Computed values

When electrons in Pd3P2Se6S2 (space group P-3m1) is calculated with HSE06 + SOC, the thermopower at 600 K for a doping level of 1e+18 cm⁻³ is -551 uV/K, the thermopower at 600 K for a doping level of 1e+19 cm⁻³ is -354 uV/K, the thermopower at 600 K for a doping level of 1e+20 cm⁻³ is -171 uV/K and the thermopower at 600 K for a doping level of 1e+21 cm⁻³ is -76 uV/K.
We ran r2SCAN+rVV10 on KGaGeTe₃ (space group Cmcm, No. 63) and found that its R at λ = 450 nm is 40 %, its R at λ = 550 nm is 41 %, its R at λ = 633 nm is 39 % and its R at λ = 650 nm is 38 %.
When CaMnCoSi₂ (space group I-4m2, No. 119) is calculated with r2SCAN, the bulk modulus K is 88 GPa.
We ran PET-OMAD-S (machine-learned potential) on Ag2HgPbS2Te2 (space group Fmm2) and found that its frequency of the lowest Γ-point optical mode (negative values denote imaginary frequencies) is 23.13 cm-1.
When Mg vacancy in Mg4HgS5 (space group R3m) (site 3a at 0 0 0) is calculated with r2SCAN with HSE06 band edges, the zero-phonon line for electron capture in charge state -1 is 1.11 eV, the structural relaxation energy after a defect of charge -1 captures an electron is 0.64 eV, the avg. phonon energy (e⁻ capture at q = -1) is 35 meV, the lower-bound Huang-Rhys factor for capture of an electron by the defect with charge -1 is 18.2, the configuration-coordinate crossing-point barrier for electron capture by the -1 charge state is 0.09 eV and the emission peak energy for radiative electron capture in charge state -1 is 0.47 eV.
We ran Eliashberg theory (on r2SCAN's linear response, with PBEsol's spin-orbit correction) on ordered Hf₀.₅Zr₂.₅N₂ (space group C2/m, No. 12) and found that its clean-limit coherence length (r2SCAN, with any SOC correction) is 96 nm, its electron–phonon coupling constant times mean square phonon energy (r2SCAN, including any spin–orbit correction) is 643 meV² and its logarithmic moment ω_log of the Eliashberg spectral function at the r2SCAN level, after any spin-orbit correction is 22.5 meV.
When AuAlF₆ (space group R-3, No. 148) (on the lattice of CuAlF6) is calculated with r2SCAN (remark: doubtful: the cells may be in different spin or electronic states, so their differences needn't come from the stated change; without LO-TO splitting), the highest optical phonon frequency at Γ is 621 cm-1.
We ran r2SCAN+U on CoGaNbO₆ (space group P2₁/c, No. 14) and found that its highest magnetic moment on any atom is 0.86 Bohr magnetons, its spontaneous magnetization is 0.00 T and its FM stabilisation energy against the most favourable competing order is -5 meV per magnetic atom.